Calculated properties

Task: estimate the DFT-PBEsol result for orthorhombic ordered TiP<sub>0.25</sub>Sb<sub>0.75</sub> (No. 65).
Answer: unit-cell volume 311.1 Å³, number of atoms in the cell 16 and volume per atom 19.44 Å³

Q: What does DFT-r2SCAN give for tetragonal Sr<sub>2</sub>MgWO<sub>6</sub> (No. 87)?
A: The cell volume is 248.2 Å³, the number of formula units Z is 2 and the volume per atom is 12.41 Å³.

Task: estimate the r2SCANh result for NaNO2 (Imm2).
Answer: volume of the unit cell 103.0 Å³ and number of formula units Z 2

Q: What does DFT-r2SCAN give for cubic Pd<sub>2</sub>CuGe (No. 225)?
A: The volume of the unit cell (Z = 4) is 222.1 Å³.

Q: What does PET-OMat-S (machine-learned potential) give for PtCu6Al (P-6m2)?
A: The unit cell volume (8 atoms) is 101.7 Å³.

Q: What does DFT-PBEsol give for Ta4Ni3 (P6/mmm)?
A: The unit cell volume is 100.4 Å³ and the number of atoms in the cell is 7.

Q: What does r2SCAN+SOC give for cubic Y<sub>2</sub>AuAg (No. 225)?
A: The unit cell volume (16 atoms) is 371.8 Å³ and the volume per atom is 23.24 Å³.

Q: What does r2SCAN+rVV10 give for rhombohedral GeTe (No. 166)?
A: The unit cell volume (hexagonal axes) is 342.6 Å³, the number of atoms in the cell is 12 and the volume per atom is 28.55 Å³.

Task: estimate the DFT-HSE06 result for rutile-type CoF<sub>2</sub>.
Answer: cell volume V (6 atoms) 70.86 Å³

Q: What does DFT-PBEsol give for 4H-Ge?
A: The cell volume V is 182.4 Å³ and the number of atoms in the cell is 8.

Q: What does DFT-r2SCAN give for Be3ZnTeS3 (R3m)?
A: The unit cell volume (hexagonal axes) is 423.2 Å³, the number of atoms in the cell is 24 and the volume per atom is 17.63 Å³.

Q: What does DFT-r2SCAN give for MgHg2Zn3Te6 (P3m1)?
A: The volume of the conventional unit cell is 380.4 Å³ and the number of atoms in the cell is 12.

Task: estimate the WC result for monoclinic In<sub>2</sub>O<sub>3</sub> (No. 12).
Answer: unit cell volume 268.9 Å³ and number of atoms in the cell 20

Q: What does rVV10 give for monoclinic PbZnSe<sub>2</sub> (No. 8)?
A: The unit cell volume is 238.0 Å³, the number of formula units Z is 2 and the volume per atom is 29.75 Å³.

Q: What does DFT-PBEsol give for rhombohedral Pb<sub>3</sub>Ge<sub>2</sub>S<sub>3</sub>Se<sub>2</sub> (No. 160)?
A: The unit cell volume (hexagonal axes) is 720.6 Å³ and the number of atoms in the cell is 30.

Q: What does SevenNet-0 (machine-learned potential) give for tetragonal SrFe<sub>2</sub>Se<sub>4</sub> (No. 87)?
A: The unit-cell volume is 332.0 Å³ and the number of formula units Z is 2.